First-principles data

Compound & Symmetry & System & Theory & Remark & Result \\
\hline
intermetallic MgTaRuRh & F-43m, #216 & - & r²SCAN & - & mean atomic volume 15 A^3/atom \\
Cu$_2$S$_2$SeZr & C2/m, #12 & - & r²SCAN & - & m$_e$* 0.85 m₀ \\
NiB$_4$ (nickel boride) & R-3m, #166 & biaxial ε$_∥$ = +2%, (0001) plane & r²SCAN & - & strain along the (0001) plane normal -1.129 % \\
BLiO$_4$Si & I-4, #82 & - & r²SCAN & signs depend on the cell's orientation & piezoelectric tensor component e$_{14}$ -0.19 C/m2; piezoelectric tensor component e$_{15}$ 0.18 C/m2; piezoelectric tensor component e$_{31}$ 0.03 C/m2; piezoelectric tensor component e$_{36}$ -0.49 C/m2 \\
MgPtPd2 & P4/mmm & -1% biaxial strain in the (001) plane & vdW-DF-cx & - & lowest ω$_{opt}$(Γ) (< 0 if imaginary) 128.8 cm^-1 \\
film of α-Li$_2$O(111) on 4H SiC(11-20) & - & - & r2SCAN+rVV10 & - & work per unit area to separate the interface into two free surfaces 1.66 J/m2; minimum atom–atom distance between film and substrate 1.66 Å; interface dipole potential step ΔV -2.75 eV \\
La$_2$Nb$_2$N$_3$ (lanthanum niobium nitride) & C2/m, #12 & - & r²SCAN & - & shear modulus 77.6 GPa; Young's modulus (Y) 196 GPa; Poisson coefficient 0.26; mass density 7.29 g cm⁻³; bulk modulus of elasticity 136 GPa; universal anisotropy index A^U 0.24 \\
W$_2$MoB$_2$ (tungsten molybdenum boride) & P4/mbm, #127 & - & SevenNet-0 (machine-learned potential) & - & lowest ω$_{opt}$(Γ) (< 0 if imaginary) 76.79 cm^-1 \\
K$_3$Ce$_3$PuO$_8$ (potassium cerium plutonium oxide) & R-3m, #166 & - & r2SCAN+U & - & mean atomic volume 19 A^3/atom \\
trigonal SrMg$_2$As$_2$(10-11) on stannite-type Ag$_2$ZnSnS$_4$(103) & - & - & r2SCAN+rVV10 with HSE06 band edges & - & VBO (SrMg$_2$As$_2$ relative to Ag$_2$ZnSnS$_4$) 0.64 eV; CBO (SrMg$_2$As$_2$ relative to Ag$_2$ZnSnS$_4$) 1.17 eV \\
BiCa$_2$OSbSr$_2$ & I4mm, #107 & - & r2SCAN + SOC & The undoped crystal's own electrons and holes change the coefficient by 10 μV/K or more up to 10¹⁸ per cm³ at 900 K, and the second set's often at heavier doping and lower temperature too. Those values hang on the gap, and on giving electrons and holes the same relaxation time. r2SCAN usually makes a gap too narrow. HSE06 gives these bands a gap of 0.90 eV & electrical conductivity per relaxation time σ/τ of the undoped material at 600 K 0.0031 ×10¹⁸ per Ω m s; electrical conductivity per relaxation time σ/τ of the undoped material at 900 K 0.057 ×10¹⁸ per Ω m s \\
MnNi$_9$Sb$_2$ (manganese nickel antimonide) & P4/mmm, #123 & - & r²SCAN & - & Fermi-level density of states g(E$_F$) in the presence of SOC 0.50 per eV per atom \\
Li$_5$TaO$_5$ (lithium tantalum oxide) & C2/m, #12 & N on the O site (NO), Wyck. 2d, x/a = 0, y/b = 0.5, z/c = 0.5 & HSE06 & - & transition level ε(+1/0) measured from the VBM 1.29 eV; transition level ε(+1/0) measured down from the CBM 4.08 eV; transition level ε(0/-1) measured from the VBM 1.73 eV; transition level ε(0/-1) measured down from the CBM 3.63 eV \\
CNbSnV & P-6m2, #187 & - & PET-MAD-S 1.6 (machine-learned potential) & without LO-TO splitting & ω$_{max}$(Γ) 604 cm^-1 \\
intermetallic MnFe$_2$Ga$_3$ & Cmmm, #65 & - & r2SCAN+rVV10 & - & net magnetic moment μ 0.0 μB per atom \\
CEu$_2$O$_7$Si & P-1, #2 & - & r²SCAN & - & n(C 2p) per atom summed over filled states 1.4; mean energy of the filled carbon 2p states measured from the valence band edge -6.23 eV; n(O 2p) per atom summed over filled states 4.9; mean energy of the filled oxygen 2p states measured from the valence band edge -2.77 eV \\
monoclinic GaPS₂Se₂ & C2, monoclinic & - & TM & - & mean atomic volume 24 A^3/atom \\
Zn$_2$ScAlO$_5$ (zinc scandium aluminum oxide) & P6$_3$/mmc, #194 & - & r²SCAN & - & bulk modulus B$_0$ 181 GPa \\
C$_2$H$_8$CdCl$_2$N$_4$S$_2$ & Pmn2$_1$, #31 & - & r2SCAN+rVV10 & - & bulk modulus B$_0$ 19 GPa \\
intermetallic DyMg & Pm-3m, #221 & - & r²SCAN & - & reflection dip wavelength λ$_{dip}$ 480 nm; minimum reflectance of the dip 52 % \\
a-SnO$_2$-ZnO-In$_2$O$_3$ (molar ratio 79.4:14.8:5.8) & - & - & r2SCAN+rVV10 & a learned potential made the glass; this method failed its lab check; its conductivities tend to be low & diffuson thermal conductivity (Allen-Feldman) at 300 K 0.829 W/(m·K); α(300 K) 0.330 mm²/s \\
Ba$_2$MnTiO$_6$ (barium manganese titanium oxide) & R-3m, #166 & - & r2SCAN+U & without LO-TO splitting & ω$_{max}$(Γ) 735 cm^-1 \\
W3VC2N2 & R-3m & - & HSE06 & - & calculated energy band gap 0.0 eV \\
YZr3Ir2 & Pmc21 & - & r²SCAN & - & shortest Zr–Ir bond length 2.67 Å; shortest Y–Ir bond length 2.79 Å \\
intermetallic TiAu(001) & P4/mmm, #123 & terminated by Au over Ti and, on the other side, terminated by Ti over Au & r²SCAN & - & averaged surface energy E$_{surf}$ 1.83 J/m2; average of the principal surface stresses (mean of both faces, tension positive) 0.2 N/m \\
TaNb$_2$Se$_5$ (tantalum niobium selenide) & P1, #1 & - & r2SCAN+rVV10 & the magnetic order is undecided & net magnetic moment μ 0.0 μB per atom \\
V$_7$S$_8$ (vanadium sulfide) & P-1, #2 & - & r²SCAN & - & root-mean-square displacement of vanadium atoms along a at 298 K 0.079 Å; rms displacement u$_{rms}$ of V along [010] at T = 298 K 0.078 Å; √⟨u_c²⟩ of V at 298 K 0.073 Å; root-mean-square displacement of sulfur atoms along a at 298 K 0.071 Å; rms displacement u$_{rms}$ of S along [010] at T = 298 K 0.071 Å; √⟨u_c²⟩ of S at 298 K 0.076 Å \\
As$_2$Gd$_2$O$_2$VZn & P-4m2, #115 & - & r²SCAN & - & real part of the dielectric function at 633 nm 7.8; dielectric loss factor ε″ at 633 nm wavelength 2.6 \\
Tl2Au2UTe4 & C2/m & - & r2SCAN+rVV10 & - & n(U 5f) per atom summed over filled states 3.0; mean energy of the filled uranium 5f states measured from the valence band edge -0.75 eV; n(Te 5s) per atom summed over filled states 1.7; mean energy of the filled tellurium 5s states measured from the valence band edge -11.37 eV; n(Te 5p) per atom summed over filled states 4.3; mean energy of the filled tellurium 5p states measured from the valence band edge -2.79 eV \\
EuGe$_2$K$_3$O$_7$ & P6$_3$/mmc, #194 & - & r²SCAN & - & valence band effective density of states N$_v$ at 300 K 1.5e+21 cm^-3; spacing between the uppermost valence band and the next one of like spin 0.00 eV; energy offset to the valence-band maximum of the other spin channel 0.50 eV \\
NaLiCeBr$_6$ (sodium lithium cerium bromide) & P-31c, #163 & - & r²SCAN & - & r2SCAN gap without SOC 1.40 eV \\
S$_2$Te & R-3m, #166 & - & r2SCAN+rVV10 & - & mean Bader atomic volume of tellurium 19.6 Å3; mean Bader atomic volume of sulfur 27.6 Å3 \\